First-principles data

DFT (r2SCAN) gives La2Ir4InGe3 in P-4m2 a theoretical band-gap energy (incl. SOC) of 0.00 eV. DFT (r2SCAN) predicts that Nb7Te6 in P-1 has a theoretical band-gap energy (incl. SOC) of 0.00 eV. DFT (r2SCAN) predicts that Co6WTi in Cmmm has a theoretical band-gap energy (incl. SOC) of 0.00 eV. DFT (r2SCAN) predicts that Ag3Pt2 in R-3m has a theoretical band-gap energy (incl. SOC) of 0.00 eV. DFT (r2SCAN) predicts that CmTc2O8 in Fm-3m has a theoretical band-gap energy (incl. SOC) of 0.00 eV. hybrid DFT (HSE06) predicts that a random solid solution of MgTe0.489Se0.511 in F-43m has a theoretical band-gap energy (incl. SOC) of 2.90 eV and a theoretical bandgap bowing coefficient b of 1.66 eV. DFT (r2SCAN) predicts that Au5Ag2Sr4 in P2/m has a theoretical band-gap energy (incl. SOC) of 0.00 eV. DFT (r2SCAN) predicts that SnAs3 in Pmm2 has a theoretical band-gap energy (incl. SOC) of 0.00 eV.